Computed values

| crystal | space group | functional | E$_{hull}$ [meV per atom] | cohesive energy [eV per atom] | DOS at E$_{F}$ [per eV per atom] | unrenormalized Sommerfeld coefficient γ$_{0}$ [mJ/(mol K²)] | mass density [g/cm^3] |
|---|---|---|---|---|---|---|---|
| LaCuZnSi2 | I-4m2 | DFT (r2SCAN) | 0.0 | 4.29 | 0.22 | 2.65 | 6.08 |